PET-OMat-S (machine-learned potential) predicts that PbRuO3 [Pm-3m] has a unit-cell volume of 63.54 Å³ and a number of atoms in the cell of 5. BEEF-vdW predicts that Sc3CuIn3Si2 [P-62m, #189] has a unit-cell volume (9 atoms) of 176.7 Å³ and a volume per atom of 19.64 Å³.